Calculated properties

Crystal	Space group	Theory	Remark	Result
Ti3Ir2CoAl3	P-62m	mBEEF	-	total spin moment per formula unit 0.42 μB
rubidium telluride (Rb2Te)	P63/mmc	r2SCAN+rVV10	-	magnetic moment per formula unit 0.00 μB
Na2Sr2Hg	P4/nmm	r²SCAN	-	total magnetic moment 0.00 μB per formula unit
Ag2SbXeF11	C2/c	r2SCAN+rVV10	-	magnetic moment per formula unit 0.00 μB
yttrium barium copper oxide (Ba2YCu3O7)	Pmmm	r²SCAN	-	magnetic moment per formula unit 0.00 μB
Ba3PtO4	Cmm2	r²SCAN	-	magnetic moment per formula unit 0.00 μB
NpAsS	P4/nmm	HSE	another spin order may be lower	net magnetic moment 3.94 μB per formula unit
CuV2S4	Cm	r²SCAN	-	total spin moment 3.00 μB per formula unit
Ba2Nb7O6N4	I4/mmm	r²SCAN	-	total magnetic moment 0.00 μB per formula unit
Ca3Lu3Ni16Ge7	R3m	r²SCAN	-	net magnetic moment per formula unit 0.00 μB
Cs7Fe4F15	P21/c	r2SCAN+U	-	total magnetic moment per formula unit 0.00 μB
Ag24OsP7Te32	P1	r2SCAN+rVV10	-	net magnetic moment per formula unit 3.00 μB
SrYb3F8	Pm-3m	HSE	-	net moment 0.00 μB per formula unit
LiTlCoS2	P21/c	r²SCAN	-	total magnetic moment per formula unit 0.00 μB
Ce2FeO4	I4/mmm	GGA-PBEsol	another spin order may be lower	total spin moment per formula unit 3.59 μB
AlF3	Pm-3m	r²SCAN	-	magnetic moment 0.00 μB/formula unit
BaCuBi	P63/mmc	r²SCAN	-	total magnetic moment 0.00 μB/formula unit
SrInAlO4	C2/c	r²SCAN	-	total magnetic moment per formula unit 0.00 μB
B6AsP5	P31m	r²SCAN	-	magnetic moment 0.00 μB/formula unit
Fe(C4H8O2)Cl2·2H2O	P21/c	r2SCAN+rVV10	-	magnetic moment per formula unit 0.00 μB
MgCdSe2	P-4m2	HSE06+D3	-	net moment per formula unit 0.00 μB
AuMn	P4/nmm	GGA-PBEsol	not the ground state	total spin moment per formula unit 3.60 μB
Co8NiAg	P3m1	rMS-RPBEl	another spin order may be lower	total magnetic moment 14.57 μB per formula unit
ZnPtO2	P-4m2	HSE	-	magnetic moment per formula unit 0.00 μB